Q: What does RPBE give for a (100) slab of Y-Mg-Rh compound Y₂MgRh₂ (space group P4/mbm, #127)?
A: The adsorption energy of whole N2 in RPBE is -0.37 eV.

Q: What does RPBE give for a (101̄4) slab of uranium hafnium carbide UHfC₂ (space group R3̄m, #166)?
A: The adsorption energy of whole N2 in RPBE is -0.35 eV.